DFT results

crystal	symmetry	theory	linear pressure coefficient of Eg [meV/GPa]	theoretical slope of Eg versus the natural logarithm of volume [eV]	theoretical V(∂Eg^dir/∂V) [eV]	bulk modulus B [GPa]
BaSrZnO3	Cmcm	DFT-r2SCAN	88.4	-4.00	-4.00	45.3
CaCd(OH)2Cl2	P3m1	r2SCAN+rVV10	81.1	-3.91	-4.02	48.2